Calculated properties

monoclinic sodium gold bromide (Na5AuBr4) (C2/m) | DFT-HSE06 | crystal density: 3.863 g/cm^3 | avg. NN distance r_NN: 2.982 Å | a-axis lattice constant: 14.16 Å | lattice parameter b: 4.219 Å | c-axis length: 10.45 Å | angle β between the conventional lattice vectors a and c: 119.6 degrees
cubic Pu-Ni-Au compound PuNi4Au (F-43m) | DFT-r2SCAN | absolute value of the spin moment μ_S at the Pu site (SOC included): 4.21 μ_B | absolute value of the spin moment μ_S at the Ni site (SOC included): 0.44 μ_B | net spin moment μ_S from a spin-orbit calculation: 3.06 μB per formula unit
monoclinic RbCa2Mo2O8(OH)·H2O (Cm) | DFT-HSE06 | heat of formation: -2.1 eV per atom
rhombohedral zinc manganese telluride (ZnMnTe2) (R3m) | r2SCAN+rVV10 | bulk modulus K: 47 GPa
orthorhombic zirconium phosphide (Zr3P2) (Pnma) | DFT-r2SCAN | C11: 260 GPa | C12: 109 GPa | C13: 83.0 GPa | C22: 208 GPa | C23: 116 GPa | C33: 237 GPa
rhombohedral titanium gallium nitride (Ti2GaN) (R3m) | DFT-r2SCAN | real relative permittivity (n² − k²) at 633 nm: 4.1 | Im(ε) at 633 nm: 18
tetragonal copper hafnium telluride (Cu4HfTe4) (I-42m), at a temperature of 600 K | r2SCAN+rVV10 | upper cut-off frequency enclosing 50% of the integrated spectral thermal conductivity κ(ω): 31 cm^-1 | upper cut-off frequency enclosing 90% of the integrated spectral thermal conductivity κ(ω): 59 cm^-1
InAlSb2 (R3m), Al vacancy | DFT-HSE06 (remark: further charges may be stable) | (+/−) CTL above the VBM: 0.11 eV | (+/−) CTL below the CBM: 1.05 eV | (−/3−) CTL above the VBM: 0.65 eV | (−/3−) CTL below the CBM: 0.51 eV